{"compound": "In4AlPBi4", "space_group": "I-4m2", "method": "PBEsol", "remark": "without LO-TO splitting", "maximum zone-center phonon frequency (no LO-TO splitting) [cm-1]": 284}
{"compound": "LiZn₂ScSe₄", "space_group": "I-42m, no. 121", "system": "P = 1.5 GPa", "method": "r2SCAN", "remark": "without LO-TO splitting", "maximum zone-center phonon frequency (no LO-TO splitting) [cm-1]": 375}
{"compound": "BeAg2SnTe4", "space_group": "I-42m", "system": "+0.75% shear strain between [100] and [001]", "method": "PBEsol", "remark": "without LO-TO splitting", "maximum zone-center phonon frequency (no LO-TO splitting) [cm-1]": 462}
{"compound": "Mn2As2O7", "space_group": "C2/m", "method": "r²SCAN+U", "remark": "has imaginary modes; without LO-TO splitting", "maximum zone-center phonon frequency (no LO-TO splitting) [cm-1]": 957}
{"compound": "RbScO₂", "space_group": "P6₃/mmc, no. 194", "method": "r2SCAN", "remark": "without LO-TO splitting", "maximum zone-center phonon frequency (no LO-TO splitting) [cm-1]": 601}
{"compound": "Bi3Te2S", "space_group": "P-3m1", "method": "r²SCAN+rVV10", "remark": "without LO-TO splitting", "maximum zone-center phonon frequency (no LO-TO splitting) [cm-1]": 213}
{"compound": "GeSbS3", "space_group": "R-3", "method": "LDA", "remark": "without LO-TO splitting", "maximum zone-center phonon frequency (no LO-TO splitting) [cm-1]": 375}
{"compound": "Ag2CuZn", "space_group": "C2/m", "method": "LDA", "remark": "without LO-TO splitting", "maximum zone-center phonon frequency (no LO-TO splitting) [cm-1]": 235}
{"compound": "ZnCrF₆", "space_group": "R-3, no. 148", "system": "under uniaxial strain of +2.4% in the [0001] direction, other dimensions fixed", "method": "r2SCAN", "remark": "without LO-TO splitting", "maximum zone-center phonon frequency (no LO-TO splitting) [cm-1]": 638}
{"compound": "MoSi2-type Ti2Pd", "space_group": "I4/mmm", "method": "r2SCAN", "remark": "without LO-TO splitting", "maximum zone-center phonon frequency (no LO-TO splitting) [cm-1]": 314}
{"compound": "RuCuCo₂Al₄", "space_group": "I4/mmm, no. 139", "method": "PET-OMat-S (machine-learned potential)", "remark": "without LO-TO splitting", "maximum zone-center phonon frequency (no LO-TO splitting) [cm-1]": 374}
{"compound": "SrCaGe2Se4", "space_group": "P2/m", "system": "+2.4% biaxial strain in the (001) plane, other dimensions held", "method": "PBEsol", "remark": "without LO-TO splitting", "maximum zone-center phonon frequency (no LO-TO splitting) [cm-1]": 193}
{"compound": "Ca₂ZnTe₂S", "space_group": "Immm, no. 71", "method": "r2SCAN", "remark": "without LO-TO splitting", "maximum zone-center phonon frequency (no LO-TO splitting) [cm-1]": 263}
{"compound": "ZnSiSe₃", "space_group": "R-3, no. 148", "method": "HSE06", "remark": "without LO-TO splitting", "maximum zone-center phonon frequency (no LO-TO splitting) [cm-1]": 429}
{"compound": "AlH₃", "space_group": "R-3c, no. 167", "method": "r2SCAN", "remark": "without LO-TO splitting", "maximum zone-center phonon frequency (no LO-TO splitting) [cm-1]": 2069}
{"compound": "Rb₂MnSe₂", "space_group": "Ibam, no. 72", "method": "r²SCAN+rVV10", "remark": "without LO-TO splitting", "maximum zone-center phonon frequency (no LO-TO splitting) [cm-1]": 231}